Calculated properties

r²SCAN+U shifted to the HSE06 gap gives Rb2GaCrF6 in Fm-3m a direct absorption onset at α = 10 μm⁻¹ of 4.56 eV, an α at 589 nm (direct transitions only) of 0.00 per μm and an ideal solar cell efficiency for a 0.5 μm thick absorber with direct absorption only of 0.0 %.